First-principles data

Task: estimate the r2SCAN result for Zr4AuIn3 (P4/mmm).
Answer: ħω_p (minimum over directions) 2.53 eV, plasma frequency maximized over polarization directions 4.45 eV, a-axis plasma energy ħω_p 4.45 eV, plasma frequency along the b axis 4.45 eV, plasma frequency for light polarized along c 2.53 eV and RMS Fermi velocity v_F,rms 4.71 10⁵ m/s